Computed values

rhombohedral bismuth telluride by HSE06 + spin-orbit coupling => Seebeck coefficient at zero doping and 300 K with 1/τ(E) ∝ DOS(E) -73 uV/K, Seebeck coefficient at zero doping and 600 K with 1/τ(E) ∝ DOS(E) -103 uV/K, Seebeck coefficient at zero doping and 900 K with 1/τ(E) ∝ DOS(E) -102 uV/K
Y₂Ti₂O₅S₂ (YTOS) [I4/mmm] by r2SCAN + spin-orbit coupling (remark: The undoped crystal's own electrons and holes change the coefficient by 10 μV/K or more up to 10¹⁸ per cm³ at 900 K, and the second set's often at heavier doping and lower temperature too. Those values hang on the gap, and on giving electrons and holes the same relaxation time. r2SCAN usually makes a gap too narrow. HSE06 gives these bands a gap of 1.91 eV) => Seebeck coefficient at zero doping and 600 K with 1/τ(E) ∝ DOS(E) -46 uV/K, Seebeck coefficient at zero doping and 900 K with 1/τ(E) ∝ DOS(E) -218 uV/K
cuprite copper(I) oxide by HSE06 + spin-orbit coupling => Seebeck coefficient at zero doping and 900 K with 1/τ(E) ∝ DOS(E) -894 uV/K
silver copper tantalum telluride Ag₂CuTaTe₄ [P4̄2m] by HSE06 + spin-orbit coupling => Seebeck coefficient at zero doping and 900 K with 1/τ(E) ∝ DOS(E) 799 uV/K
scandium rhodium silicide ScRhSi₂ [Pnma] by r2SCAN + spin-orbit coupling (remark: The undoped crystal's own electrons and holes change the coefficient by 10 μV/K or more up to 10²¹ per cm³ at 300 K, up to 10²¹ at 600 K and up to 10²¹ at 900 K, and the second set's often at heavier doping and lower temperature too. Those values hang on the overlap, and on giving electrons and holes the same relaxation time. HSE06 gives these bands no gap) => Seebeck coefficient at zero doping and 300 K with 1/τ(E) ∝ DOS(E) -4 uV/K, Seebeck coefficient at zero doping and 600 K with 1/τ(E) ∝ DOS(E) 12 uV/K, Seebeck coefficient at zero doping and 900 K with 1/τ(E) ∝ DOS(E) 19 uV/K
Cd₂Ba₅Sb₄O₂ [C2/m] by r2SCAN + spin-orbit coupling (remark: The undoped crystal's own electrons and holes change the coefficient by 10 μV/K or more up to 10¹⁸ per cm³ at 300 K, up to 10²⁰ at 600 K and up to 10²⁰ at 900 K, and the second set's often at heavier doping and lower temperature too. Those values, of which some even have their sign reversed, hang on the gap, and on giving electrons and holes the same relaxation time. r2SCAN usually makes a gap too narrow. HSE06 gives these bands a gap of 0.37 eV) => Seebeck coefficient at zero doping and 600 K with 1/τ(E) ∝ DOS(E) -83 uV/K, Seebeck coefficient at zero doping and 900 K with 1/τ(E) ∝ DOS(E) -121 uV/K
Au₂Ba₄AsP [P2/m] by HSE06 + spin-orbit coupling => Seebeck coefficient at zero doping and 600 K with 1/τ(E) ∝ DOS(E) -778 uV/K, Seebeck coefficient at zero doping and 900 K with 1/τ(E) ∝ DOS(E) -516 uV/K
CdSe (cadmium selenide) [R3m] by HSE06 + spin-orbit coupling => Seebeck coefficient at zero doping and 900 K with 1/τ(E) ∝ DOS(E) -797 uV/K
PdSi₃P₂ [P1] by HSE06 + spin-orbit coupling => Seebeck coefficient at zero doping and 300 K with 1/τ(E) ∝ DOS(E) -469 uV/K, Seebeck coefficient at zero doping and 600 K with 1/τ(E) ∝ DOS(E) -291 uV/K, Seebeck coefficient at zero doping and 900 K with 1/τ(E) ∝ DOS(E) -215 uV/K
BeSnAsP [Cc] by r2SCAN + spin-orbit coupling (remark: The undoped crystal's own electrons and holes change the coefficient by 10 μV/K or more up to 10¹⁸ per cm³ at 900 K, and the second set's often at heavier doping and lower temperature too. Those values hang on the gap, and on giving electrons and holes the same relaxation time. r2SCAN usually makes a gap too narrow. HSE06 gives these bands a gap of 1.34 eV) => Seebeck coefficient at zero doping and 600 K with 1/τ(E) ∝ DOS(E) 283 uV/K, Seebeck coefficient at zero doping and 900 K with 1/τ(E) ∝ DOS(E) 138 uV/K
silver indium fluoride Ag₂InF₅ [Cmcm] by r2SCAN + spin-orbit coupling (remark: The undoped crystal's own electrons and holes change the coefficient by 10 μV/K or more up to 10¹⁸ per cm³ at 900 K, and the second set's often at heavier doping and lower temperature too. Those values hang on the gap, and on giving electrons and holes the same relaxation time. r2SCAN usually makes a gap too narrow. HSE06 gives these bands a gap of 2.95 eV; The holes are so heavy that they may hop rather than move in bands, which the calculation assumes) => Seebeck coefficient at zero doping and 900 K with 1/τ(E) ∝ DOS(E) -830 uV/K
InAgTeS₄ [Imma] by HSE06 + spin-orbit coupling => Seebeck coefficient at zero doping and 600 K with 1/τ(E) ∝ DOS(E) -949 uV/K, Seebeck coefficient at zero doping and 900 K with 1/τ(E) ∝ DOS(E) -630 uV/K
cesium lutetium cadmium telluride CsLuCdTe₃ [Cmcm] by HSE06 + spin-orbit coupling => Seebeck coefficient at zero doping and 900 K with 1/τ(E) ∝ DOS(E) 96 uV/K
BiCuOS (bismuth copper oxysulfide) [P4/nmm] by r2SCAN + spin-orbit coupling (remark: The undoped crystal's own electrons and holes change the coefficient by 10 μV/K or more up to 10¹⁹ per cm³ at 600 K and up to 10²⁰ at 900 K, and the second set's often at heavier doping and lower temperature too. Those values, of which some even have their sign reversed, hang on the gap, and on giving electrons and holes the same relaxation time. r2SCAN usually makes a gap too narrow. HSE06 gives these bands a gap of 0.97 eV) => Seebeck coefficient at zero doping and 300 K with 1/τ(E) ∝ DOS(E) -588 uV/K, Seebeck coefficient at zero doping and 600 K with 1/τ(E) ∝ DOS(E) -274 uV/K, Seebeck coefficient at zero doping and 900 K with 1/τ(E) ∝ DOS(E) -181 uV/K
barium copper oxide BaCu₂O₂ [I4₁/amd] by r2SCAN + spin-orbit coupling => Seebeck coefficient at zero doping and 900 K with 1/τ(E) ∝ DOS(E) -874 uV/K